First-principles data

We ran HSE06 on cubic VCo₂Pb (Fm-3m, #225) (remark: doubtful: the cell isn't fully relaxed) and found that its conventional cell volume (Z = 4) is 230.1 Å³ and its volume per atom is 14.38 Å³. When tetragonal MgCdTe₂ (I-42d, #122) is calculated with r²SCAN+rVV10, the cell volume V is 543.5 Å³, the number of formula units Z is 4 and the volume per atom is 33.97 Å³. When monoclinic Nb₄Ru (C2/m, #12) is calculated with MACE-MPA-0 (machine-learned potential), the unit cell volume is 172.7 Å³ and the number of formula units Z is 2. We ran r²SCAN+rVV10 on Be2Zn3S3Te2 (R3m) and found that its cell volume V (hexagonal axes) is 621.3 Å³ and its number of atoms in the cell is 30. We ran r²SCAN+rVV10 on Cs2YScTe4 (P2/m) and found that its cell volume is 297.6 Å³, its number of atoms in the cell is 8 and its volume per atom is 37.20 Å³. We ran r²SCAN+U on triclinic Cu₂AsO₄ (P-1, #2) and found that its volume of the conventional unit cell is 353.1 Å³ and its number of atoms in the cell is 28. We ran r2SCAN on BaHfS3 (P63/mmc) and found that its conventional cell volume is 255.1 Å³ and its number of formula units Z is 2. When monoclinic BaSnGe (P2/c, #13) is calculated with r2SCAN, the unit-cell volume (Z = 4) is 383.9 Å³. When tetragonal Ti₂Mo (I4/mmm, #139) is calculated with PET-OMAD-S (machine-learned potential), the conventional cell volume is 95.32 Å³ and the number of formula units Z is 2. We ran Stillinger-Weber (force field) on Hg3SSe2 (P3m1) and found that its unit cell volume is 324.9 Å³, its number of formula units Z is 2 and its volume per atom is 27.08 Å³. When orthorhombic LuIrBe (Imm2, #44) is calculated with r2SCAN, the unit cell volume is 575.6 Å³ and the number of atoms in the cell is 36. We ran r²SCAN+rVV10 on triclinic Rh₅Bi₈ (P-1, #2) and found that its unit cell volume is 309.1 Å³ and its number of atoms in the cell is 13. When rhombohedral Ba₄Au₃ (R-3m, #166) is calculated with r2SCAN, the unit cell volume (hexagonal axes) is 762.9 Å³, the number of atoms in the cell is 21 and the volume per atom is 36.33 Å³. We ran r2SCAN on triclinic ScGaNb₂O₈ (P-1, #2) and found that its cell volume V is 267.8 Å³ and its number of formula units Z is 2. We ran SCAN on hexagonal Zn₃B₂Ge₃C₂ (P-6m2, #187) and found that its conventional cell volume (10 atoms) is 128.1 Å³. When TbCo2Si2 (I4/mmm) is calculated with PBE, the unit cell volume is 147.5 Å³, the number of formula units Z is 2 and the volume per atom is 14.75 Å³.